hybrid DFT (HSE06) predicts that Ga2Ge2O7 (space group P21/c) has a volume of the unit cell (Z = 2) of 264.9 Å³.